Calculated properties

1. surface with H3CO–Si(NH)(O)–S–Si–H dimers at a strain of +1.5%: VASP (PBE, half hole) O 1s shift 0.29 eV, Si 2p shift of the left atom 3.08 eV